Computed values

According to r2SCAN meta-GGA, non-crystalline silicon germanium boron oxide (Si0.59Ge0.32B0.09O1.955) (remark: a learned potential made the glass) has a dielectric constant κ (static) of 4.385. At the r2SCAN meta-GGA level, non-crystalline zinc indium germanium oxide (Zn0.49In0.38Ge0.13O1.32) (remark: a learned potential made the glass) shows a dielectric constant κ (static) of 14.208. According to r2SCAN meta-GGA, non-crystalline titanium hafnium strontium tantalum oxide (Ti0.49Hf0.31Sr0.13Ta0.07O1.905) (remark: a learned potential made the glass) has a dielectric constant κ (static) of 21.0. According to r2SCAN meta-GGA, non-crystalline Te-Si-As (24 at.% Si and 22 at.% As, balance Te) (remark: a learned potential made the glass) has a dielectric constant κ (static) of 14.089. According to r2SCAN meta-GGA, non-crystalline S-As-Se (33 at.% As and 28 at.% Se, balance S) (remark: a learned potential made the glass) has a dielectric constant κ (static) of 8.120. According to r2SCAN meta-GGA, amorphous Ge14Se75Te11 (remark: a learned potential made the glass) has a dielectric constant κ (static) of 10.545. According to r2SCAN meta-GGA, amorphous H40N30B20Si10 at 2.261 g/cm³ (remark: a learned potential made the glass) has a dielectric constant κ (static) of 6.93. At the r2SCAN meta-GGA level, non-crystalline tantalum zirconium lanthanum oxide (Ta0.54Zr0.39La0.07O2.235) (remark: a learned potential made the glass) shows a dielectric constant κ (static) of 20.771. At the r2SCAN meta-GGA level, amorphous Zr43Mg23Ta22Si12 oxide (remark: a learned potential made the glass) shows a dielectric constant κ (static) of 18.294. According to r2SCAN meta-GGA, amorphous Sn70Ga18W12 oxide (remark: a learned potential made the glass) has a dielectric constant κ (static) of 13.358. According to r2SCAN meta-GGA, non-crystalline ZrSiO4 (remark: a learned potential made the glass) has a static permittivity relative to vacuum, εr(ω → 0) of 10.42 and an optical dielectric constant of 3.32.